DFT (r2SCAN) predicts that Sr3W2O9 in R-3c has an energy separation ΔE to the next valence band of 0.20 eV.